* ScPd4ZnGa2 (space group No. 71): MACE-MPA-0 (machine-learned potential) (remark: doubtful: it relaxed to a cell whose proportions differ from the given one's by over 8%) cell volume V (32 atoms) 495.1 Å³
* CuMgAuSiTe4 (space group I-4): HSE06+D3 unit cell volume 443.2 Å³, number of atoms in the cell 16, volume per atom 27.70 Å³